DFT results

In the lab, Zn2SiO4 (hexagonal, R-3) shows a standard entropy of 131.4 J/(mol K) (298 K). With r2SCAN+rVV10, harmonic, we obtain for Zn2SiO4-III (Pnma) a phonon ω_max (r2SCAN+vdW) of 1037 1/cm, a S_vib(298 K, r2SCAN+vdW) of 128.8 J/(mol K) and a largest imaginary phonon frequency from dispersion-corrected r2SCAN (given as negative, 0 if none) of 0 1/cm.
Calculations on orthorhombic tungsten hexafluoride (WF6) with r2SCAN+rVV10, harmonic yield a phonon ω_max (r2SCAN+vdW) of 765 1/cm, a S_vib(298 K, r2SCAN+vdW) of 190.4 J/(mol K) and a largest imaginary phonon frequency from dispersion-corrected r2SCAN (given as negative, 0 if none) of 0 1/cm.
Calculations on SrPtAs (strontium platinum arsenide) (P213) with r2SCAN+rVV10, harmonic yield a phonon ω_max (r2SCAN+vdW) of 254 1/cm, a S_vib(298 K, r2SCAN+vdW) of 123.3 J/(mol K), a largest imaginary phonon frequency from dispersion-corrected r2SCAN (given as negative, 0 if none) of 0 1/cm, a 1D u_rms(Pt) at 0 K (r2SCAN+rVV10) of 0.03521 Å, a Pt-sublattice mean force constant at the r2SCAN level of 143 N/m and a one-dimensional root-mean-square displacement of platinum at 298 K from r2SCAN of 0.100 Å.
Calculations on the Sr-Pt-In compound SrPtIn4 (Cmcm) with r2SCAN+rVV10, harmonic yield a phonon ω_max (r2SCAN+vdW) of 183 1/cm, a S_vib(298 K, r2SCAN+vdW) of 270.6 J/(mol K), a largest imaginary phonon frequency from dispersion-corrected r2SCAN (given as negative, 0 if none) of 0 1/cm, a 1D u_rms(Pt) at 0 K (r2SCAN+rVV10) of 0.03332 Å, a Pt-sublattice mean force constant at the r2SCAN level of 130 N/m and a one-dimensional root-mean-square displacement of platinum at 298 K from r2SCAN of 0.09 Å.
Calculations on In5As3Se3 (Pmm2) with r2SCAN+rVV10, harmonic yield a phonon ω_max (r2SCAN+vdW) of 248 1/cm, a S_vib(298 K, r2SCAN+vdW) of 440 J/(mol K), a largest imaginary phonon frequency from dispersion-corrected r2SCAN (given as negative, 0 if none) of 0 1/cm, a one-dimensional root-mean-square displacement of indium at 0 K from r2SCAN of 0.0429 Å, an In-sublattice mean force constant at the r2SCAN level of 135 N/m and a 1D u_rms(In) at 298 K (r2SCAN+rVV10) of 0.1226 Å.